| crystal | space group | theory | volume of the unit cell [Å³] | number of atoms in the cell | volume per atom [Å³] |
|---|---|---|---|---|---|
| Ba2CoSi3 | Fddd | DFT-PBE | 2392 | 96 | 24.92 |